Calculated properties

At the r2SCAN+rVV10 level, Ba2Sb [Pnma] shows a net magnetization of 0.3 μB per atom.

At the r2SCAN+rVV10 level, C12H22Er2O23 [P1] shows a formation energy of -1.2 eV atom⁻¹.

At the r2SCAN+DMFT at 600 K, paramagnetic level, Nb2VN3 [P63/mmc] (double counting: following, bands: r2scan, kelvin: 600) shows a DMFT bandgap Eg in the PM phase of 0.0 eV and a largest instantaneous local magnetic moment along one axis from DMFT of 1.85 μ_B.

According to DFT (r2SCAN), HgSb2 [P-3m1] has a r2SCAN plasma frequency of 5.11 eV, a ρ(300 K) for 8 nm × 8 nm wire from r2SCAN of 48.8 μΩ cm, a phonon contribution to the resistivity at 77 K (Ziman formula, r2SCAN meta-GGA) of 7.97 μΩ cm, a r2SCAN Drude scattering time τ at 300 K of 5.4 fs, a r2SCAN relative temperature coefficient of the electron-phonon resistivity, d(ln ρ)/dT, at 300 K of 0.340 % per K and a ρ_max/ρ_min over crystal directions in r2SCAN of 1.37.

According to DFT (r2SCAN), the (103) surface of Ba2TmCu3O6 [P4/mmm] (O-terminated, with O and O beneath, from the bulk band edges) (remark: 4f levels left out) has a surface ionization potential of 4.4 eV.

At the DFT (r2SCAN) level, La5Pd2Bi [I4/mcm] shows a density of electronic states at εF of 0.92 per eV per atom.

According to r2SCAN+rVV10, VS2 (vanadium disulfide) [P-3m1] has an E_exfol of 23.7 meV/Å², an E_exfol/atom of 73 meV per atom, an ionization potential (IP) of the isolated layer of 5.73 eV and an electron affinity of the monolayer of 5.63 eV.

According to DFT (r2SCAN), La2RuPN [P4/nmm] has an elastic tensor component C11 of 194 GPa, an elastic tensor component C12 of 59.8 GPa, an elastic tensor component C13 of 73.6 GPa, an elastic tensor component C33 of 118 GPa, an elastic tensor component C44 of 45.6 GPa and an elastic tensor component C66 of 85.3 GPa.